Crystal & Symmetry & Case & Theory & Theoretical band-gap energy [eV] & measured \\
\hline
orthorhombic BaMg2O3 & Immm & at p = 4 GPa & GLLB-SC & 6.35 & - \\
TlBaVS4 & P21/m & - & HSE06 hybrid DFT & 2.44 & - \\
tetragonal AlCsF4 & P4/mmm & using the RbAlF4 cell parameters & DFT-LDA & 7.39 & - \\
La6Cu2SiGeSe14 & P3 & -2.4% uniaxial strain along [1-100] & HSE06 hybrid DFT & 2.34 & - \\
orthorhombic BC3K2N3 & Fdd2 & - & HSE06 hybrid DFT & 3.44 & - \\
BaPdNp2S4 & Cmcm & - & HSE06 hybrid DFT & 0.69 & - \\
Ta2C & P-31m & - & HISS & 0.00 & Ta2C (hexagonal L'3 type, P63/mmc): band gap = 0 eV (a metal, no gap) \\
tetragonal Na2NiSi11 & P4_2/mmc & non-spin-polarized & HSE06 hybrid DFT & 0.00 & - \\
ScGaAlN3 & Imm2 & +1.5% uniaxial strain along [010] & revPBE0 & 3.71 & - \\
cubic Cl6Cs2NaW & Fm-3m & - & HSE06 hybrid DFT & 3.15 & - \\
cubic Cu4InSc & F-43m & uniaxial [001] strain of +0.8% & BLYP & 0.00 & - \\
hexagonal AsGa & P6_3/mmc & - & MS1 & 0.00 & AsGa (phase not stated): band gap = 1.42 eV (298 K, direct, intrinsic) \\
monoclinic In2MnNiO6 (010) surface & P2_1/c & 8.0 Å thick film & PBEsol+U & 1.08 & - \\
monoclinic BrGaO8S2 & C2/m & - & HSE06 hybrid DFT & 3.99 & - \\
Ba2MnGe2O7 & P-421m & - & HSE06 hybrid DFT & 3.57 & - \\
CoSbAs & P21/c & - & HSE06 hybrid DFT & 0.10 & - \\
trigonal CsHf2InO12Rb3SbZr & P3m1 & - & G0W0 with spin-orbit coupling & 5.29 & - \\
YNi4Ga6 & P-6m2 & - & r2SCAN meta-GGA & 0.00 & - \\
cubic Ag3O4V & P-43n & - & HSE06 hybrid DFT & 2.09 & - \\
trigonal Mg3S2SnTe2 & P3m1 & at p = 6 GPa & HSE06 hybrid DFT & 1.00 & - \\
Ba2TaS4 & I4/mmm & - & r2SCAN+rVV10 & 0.00 & - \\
trigonal CdHgSe2 & P3m1 & 4/4 superlattice & r2SCAN meta-GGA & 0.00 & - \\
orthorhombic PdPt5Si3 & Amm2 & - & HSE06 hybrid DFT & 0.00 & - \\
rhombohedral CrNa4O8Sc3 & R-3m & - & HSE06 hybrid DFT & 4.83 & - \\